Simulation summary

With rev-vdW-DF2, we obtain for CdGa2SnAs4 (I-42m, No. 121) a cell volume (16 atoms) of 426.4 Å³.
With DFT (PBE), we obtain for A15 V3Pb (Pm-3n) a cell volume of 127.0 Å³ and a number of atoms in the cell of 8.
Calculations on Ga3Al3Sb2PAs3 (Cm, No. 8) with DFT (PBEsol) yield a cell volume (24 atoms) of 580.4 Å³ and a volume per atom of 24.18 Å³.
Calculations on Cs2SnCl4I2 (I4/mmm, No. 139) with PET-MAD-S 1.6+D3(BJ) (machine-learned potential) yield a cell volume (18 atoms) of 628.4 Å³.
Calculations on Au2ZnSiS4 (I-42m, No. 121) with DFT (PBEsol) yield a cell volume (Z = 2) of 319.6 Å³ and a volume per atom of 19.97 Å³.
With DFT (r2SCAN), we obtain for CrNiP4 (P21212) a cell volume (Z = 2) of 176.3 Å³ and a volume per atom of 14.69 Å³.
With DFT (r2SCAN), we obtain for K3DyF6 (P-62m, No. 189) a cell volume of 244.6 Å³, a number of atoms in the cell of 10 and a volume per atom of 24.46 Å³.
Calculations on SrIr2CuGa4 (R-3m, No. 166) with DFT (r2SCAN) yield a cell volume (hexagonal axes) of 430.6 Å³, a number of formula units Z of 3 and a volume per atom of 17.94 Å³.
With PET-MAD-S 1.6 (machine-learned potential), we obtain for Ti3C2Al (P63/mmc) a cell volume (Z = 2) of 153.1 Å³.
Calculations on Zr2Co3Ni (R-3m, No. 166) with DFT (r2SCAN) yield a cell volume (hexagonal axes, 18 atoms) of 252.2 Å³ and a volume per atom of 14.01 Å³.
Calculations on Ti6Mn5Si (Pmmn) with DFT (r2SCAN) yield a cell volume (Z = 2) of 329.5 Å³.
Calculations on AmAs (Fm-3m, No. 225) with rVV10 yield a cell volume of 213.8 Å³ and a number of atoms in the cell of 8.
With DFT (r2SCAN), we obtain for SiGeO4 (P1) a cell volume of 233.8 Å³ and a number of atoms in the cell of 18.
With DFT (r2SCAN), we obtain for CaMg2Hf9C3 (P-3m1, No. 164) a cell volume of 285.5 Å³ and a number of atoms in the cell of 15.
With DFT (PBEsol), we obtain for ScZn2SbO6 (R3) a cell volume (hexagonal axes, 30 atoms) of 333.4 Å³.
With r2SCAN+U, we obtain for NaCu2AmF8 (I422, No. 97) a cell volume (Z = 2) of 307.4 Å³ and a volume per atom of 12.81 Å³.
With hybrid DFT (HSE06), we obtain for HfTaCrN3 (C2/m) (remark: doubtful) a cell volume (24 atoms) of 253.4 Å³.
With DFT (r2SCAN), we obtain for LiMg2Tl (Fm-3m) a cell volume (16 atoms) of 326.6 Å³ and a volume per atom of 20.41 Å³.
With r2SCAN+rVV10, we obtain for Ta5W (C2/m) a cell volume of 209.9 Å³ and a number of formula units Z of 2.
Calculations on Ge2In2S5 (P-3m1) with DFT-LDA yield a cell volume of 181.8 Å³ and a number of formula units Z of 1.
Calculations on AgCuAsO4 (I-4, No. 82) with SCAN0 yield a cell volume (Z = 2) of 193.5 Å³.
Calculations on Zn3In2N4 (R-3m) with DFT (r2SCAN) yield a cell volume (hexagonal axes) of 1544 Å³ and a number of atoms in the cell of 108.
Calculations on TiCl2 (Fmm2, No. 42) with rev-vdW-DF2 yield a cell volume of 231.0 Å³ and a number of atoms in the cell of 12.
Calculations on ZrSn3O8 (P-42_1m, No. 113) with DFT (r2SCAN) yield a cell volume (24 atoms) of 295.2 Å³ and a volume per atom of 12.30 Å³.